LiBeAs in P6$_3$mc, No. 186 | r2SCAN+D4 | volume of the unit cell: 79.78 Å³ | number of atoms in the cell: 6
Li$_4$La$_7$Sb$_5$O$_{24}$ in R3, No. 146 | r²SCAN | unit cell volume (hexagonal axes): 1535 Å³ | number of formula units Z: 3 | volume per atom: 12.79 Å³
W$_2$VO$_6$ in P4$_2$/mnm, No. 136 | HISS | volume of the conventional unit cell: 191.3 Å³ | number of formula units Z: 2
SrCa$_3$S$_4$ in Pm$\bar{3}$m, No. 221 | GGA-PBEsol | volume of the unit cell: 187.9 Å³ | number of formula units Z: 1